Computed values

[MACE-MPA-0 (machine-learned potential)] RuCoNi intermetallic (P3m1): unit cell volume = 36.58 Å³, number of atoms in the cell = 3, volume per atom = 12.19 Å³
[r2SCAN+rVV10] cesium rubidium indium bromide Cs₂Rb₅In₂Br₉ (Amm2): unit cell volume (36 atoms) = 1574 Å³
[PET-MAD-S 1.6 (machine-learned potential)] InTiCN (R3m): unit cell volume (hexagonal axes, Z = 3) = 137.8 Å³, volume per atom = 11.48 Å³
[r2SCAN+U+rVV10] iron rhenium bromide FeReBr₇ (Pc): unit cell volume = 537.7 Å³, number of atoms in the cell = 18
[r2SCAN] TaAu (Cmme): unit cell volume = 140.8 Å³, number of atoms in the cell = 8
[PBEsol] Hf₁₅Ge₁₆Sb (Cm): unit cell volume = 1162 Å³, number of formula units Z = 2
[r2SCAN] ordered In₀.₅Ga₀.₁Al₀.₄As₀.₂Sb₀.₈ (C2): unit cell volume = 1228 Å³, number of atoms in the cell = 40
[r2SCAN] LaRuIn₄ intermetallic (Pmma): unit cell volume (Z = 2) = 282.8 Å³, volume per atom = 23.57 Å³
[r2SCAN] Mg2NbAu3 (P4/mmm): unit cell volume = 104.3 Å³, number of atoms in the cell = 6
[PBEsol] magnesium hafnium oxide Mg₆HfO₈ (Fm3̄m): unit cell volume = 629.6 Å³, number of atoms in the cell = 60
[MEAM (force field)] Al₂Co intermetallic (P3̄m1) (remark: doubtful: it relaxed to a cell whose proportions differ from the given one's by over 8%): unit cell volume = 41.71 Å³, number of atoms in the cell = 3
[PBEsol] Heusler MgNi₂In: unit cell volume = 228.6 Å³, number of formula units Z = 4, volume per atom = 14.29 Å³
[SevenNet-0 (machine-learned potential)] hafnium zirconium molybdenum oxide HfZr₂MoO₈ (P4̄m2): unit cell volume = 134.8 Å³, number of atoms in the cell = 12
[PBEsol] Nb₃CN₂ (Ima2): unit cell volume = 275.6 Å³, number of formula units Z = 4, volume per atom = 11.48 Å³
[LDA] MoCoAl₁₀ intermetallic (R3̄): unit cell volume (hexagonal axes) = 523.0 Å³, number of formula units Z = 3
[r2SCAN] ZrSi3 (Cmcm): unit cell volume = 265.1 Å³, number of atoms in the cell = 16, volume per atom = 16.57 Å³
[r2SCAN] ordered Mg₀.₅Cd₀.₅PtIn (P4̄m2): unit cell volume (6 atoms) = 128.3 Å³, volume per atom = 21.38 Å³
[r2SCAN] Tl₂CdCl₂F₂ (I4/mmm): unit cell volume (Z = 2) = 323.3 Å³
[r2SCAN+rVV10] thallium indium diselenide (TlInSe₂) (Fd3̄m): unit cell volume = 1686 Å³, number of formula units Z = 16, volume per atom = 26.34 Å³
[r2SCAN] SrMg₂P₂O₈ (R3̄): unit cell volume (hexagonal axes) = 438.7 Å³, number of formula units Z = 3, volume per atom = 11.25 Å³
[SOGGA11] Ca₄Bi₃SbO₁₄ (C2/m): unit cell volume = 638.3 Å³, number of formula units Z = 2
[r2SCAN] ScNbN2 (P63/mmc): unit cell volume = 86.32 Å³, number of atoms in the cell = 8
[MS-PBEl] lanthanum cobalt nickel carbide LaCo₂NiC (P4/mmm): unit cell volume (Z = 1) = 63.56 Å³
[r2SCAN] scheelite lithium yttrium fluoride: unit cell volume = 285.4 Å³, number of atoms in the cell = 24, volume per atom = 11.89 Å³